We ran r2SCAN on stannite copper magnesium tin sulfide (at 300 K) and found that its lattice thermal conductivity κL in the a direction is 6.0 W/(m·K), its κ_lat (b axis) is 6.0 W/(m·K) and its phonon thermal conductivity parallel to c is 5.4 W/(m·K).
We ran r2SCAN+rVV10 on amorphous Hf-Si-Zr-O (cation ratio Hf:Si:Zr = 64:22:14) (remark: a learned potential made the glass) and found that its ion-clamped dielectric constant is 3.90 and its ε(0) is 17.3.
We ran r2SCAN+rVV10 on a film of fcc Au(100) on tetragonal Pt3Ge(101) and found that its ideal work of separation is 2.62 J m⁻², its shortest interatomic distance across the interface is 2.62 Å and its contact potential across the interface is -0.201 eV.
We ran r2SCAN on Hf3CrAl3Ge2 in P-62m and found that its mean atoms-in-molecules (AIM) charge on Hf is 1.31 e, its mean atoms-in-molecules (AIM) charge on Cr is -1.94 e, its mean atoms-in-molecules (AIM) charge on Al is 0.90 e and its mean atoms-in-molecules (AIM) charge on Ge is -2.34 e.
We ran r2SCAN with HSE06 band edges on Tm_Zn in ZnWO3F2 in Cmcm (in the growth that favours it most) (remark: further charges may be stable) and found that its defect formation energy ΔHD,q (q = +1, EF = EV) is -2.91 eV and its defect formation energy ΔHD,q (q = 0, EF = EV) is 1.48 eV.
When Nb15V in Cmmm is calculated with PBEsol, the density of states within about 0.4 eV of the Fermi energy is 1.406 states/eV per atom.
When Ba2ZrSe2S2 in I4/mmm is calculated with r2SCAN+rVV10, the B/G is 1.92, the longitudinal wave velocity is 4.53 km s⁻¹, the transverse elastic wave velocity vt is 2.51 km s⁻¹, the vm is 2.80 km s⁻¹, the Debye temperature TD is 271 K and the minimum lattice contribution to the thermal conductivity is 0.56 W/(m·K).
We ran r2SCAN on Sc2Pt2Si in C2/c and found that its colour parameter L* is 75, its a* value is 2, its b* (CIELAB color) is 7 and its CIE 1976 a,b chroma is 7.
We ran r2SCAN+U on Na2Co2F7 in C2/m and found that its magnetization is 0.085 T.
When B2 iron rhodium in Pm-3m is calculated with r2SCAN with spin–orbit coupling, the iron orbital moment m_orb for S ∥ a is 0.059 μB and the rhodium orbital moment m_orb for S ∥ a is 0.055 μB.
When Mg4ZnS3Se2 in R3m (-0.5% biaxial strain in the (0001) plane) is calculated with PBEsol, the wavenumber of the lowest-lying optical phonon at the Brillouin zone centre (negative if imaginary) is 33.58 cm⁻¹, the ⟨ε∞⟩ is 4.831, the long-wavelength index of refraction (isotropic average) is 2.198 and the linear birefringence (e-ray index minus o-ray index) is -0.048.
When Cs2HgPb in Cmcm is calculated with HSE06, the calculated Eg is 0.35 eV.
When a sheet of HfTiSe4 is calculated with HSE06, the lattice constant a is 3.655 Å, the cell length b is 6.331 Å, the average nearest-neighbor distance is 2.581 Å, the vertical height h between the lowest and highest atoms is 3.103 Å and the average distance between Hf and its 6 nearest neighbours is 2.646 Å.
When Ti2IrAl in F-43m is calculated with r2SCAN, the bulk modulus B0 is 180 GPa.
We ran r2SCAN with HSE06 band edges on C_O in Sr2PO3N in Pnma (site 8d at 0.23 0.53 0.33) and found that its number of unpaired electrons in the +2 charge state is 0.00, its number of unpaired electrons in the +1 charge state is 1, its number of unpaired electrons in the 0 charge state is 0.00, its number of unpaired electrons in the -1 charge state is 1 and its number of unpaired electrons in the -2 charge state is 0.00.
When HfZr3C2Sb2 in P3m1 is calculated with r2SCAN, the 11 component of the elastic stiffness tensor in Voigt notation is 189 GPa, the 12 component of the elastic stiffness tensor in Voigt notation is 127 GPa, the 13 component of the elastic stiffness tensor in Voigt notation is 107 GPa, the 33 component of the elastic stiffness tensor in Voigt notation is 250 GPa, the 44 component of the elastic stiffness tensor in Voigt notation is 109 GPa and the 14 component of the elastic stiffness tensor in Voigt notation is 0.5 GPa.
We ran r2SCAN+U on NiMnTi2O6 in R3 (at 600 K) and found that its κL along a in a single 100 nm grain is 3.6 W/(m·K), its intragranular κ_lat along the b axis (grain size 100 nm) is 3.6 W/(m·K) and its intragrain lattice thermal conductivity along c for a grain size of 100 nm is 3.1 W/(m·K).
When KNbO2 in R3m is calculated with vdW-DF-cx, the calculated Eg is 1.43 eV.
We ran r2SCAN on LaMgAu4Al2 in R-3m and found that its n(Al 3p) per atom summed over filled states is 2.6 and its occupied Al 3p band center relative to the Fermi level is -3.58 eV.
We ran HSE06 with spin–orbit coupling on holes in hexagonal perovskite Ba5Nb4O15 and found that its maximum PF/τ at 300 K is 15 ×10¹⁰ W/(m K² s), its maximum PF/τ at 600 K is 23 ×10¹⁰ W/(m K² s) and its maximum PF/τ at 900 K is 25 ×10¹⁰ W/(m K² s).
When Ni4Pb3Sn in Pmmn is calculated with r2SCAN, the elastic shear modulus is 45 GPa and the modulus of elasticity is 118 GPa.
When C6H5NO5S in P-1 is calculated with r2SCAN+rVV10, the 11 component of the elastic stiffness tensor in Voigt notation is 44.6 GPa, the 12 component of the elastic stiffness tensor in Voigt notation is 18.1 GPa, the 13 component of the elastic stiffness tensor in Voigt notation is 20.6 GPa, the 22 component of the elastic stiffness tensor in Voigt notation is 55.4 GPa, the 23 component of the elastic stiffness tensor in Voigt notation is 11.9 GPa and the 33 component of the elastic stiffness tensor in Voigt notation is 29.0 GPa.
We ran r2SCAN with spin–orbit coupling on AgVF6 in P42/mcm (remark: The undoped crystal's own electrons and holes change the coefficient by 10 μV/K or more up to 10¹⁹ per cm³ at 900 K, and the second set's often at heavier doping and lower temperature too. Those values hang on the gap, and on giving electrons and holes the same relaxation time. r2SCAN usually makes a gap too narrow. HSE06 gives these bands a gap of 2.40 eV; The holes are so heavy that they may hop rather than move in bands, which the calculation assumes) and found that its intrinsic σ/τ along the a axis at 600 K is 7.5e-05 ×10¹⁸ per Ω m s, its intrinsic σ/τ along the a axis at 900 K is 0.0048 ×10¹⁸ per Ω m s, its intrinsic c-axis conductivity normalised by the relaxation time τ at 600 K is 8.1e-05 ×10¹⁸ per Ω m s and its intrinsic c-axis conductivity normalised by the relaxation time τ at 900 K is 0.0053 ×10¹⁸ per Ω m s.
We ran LAK on GaAlAsSb in R3m (-3% biaxial strain in the (0001) plane, other dimensions held) and found that its calculated Eg (direct) is 0.183 eV.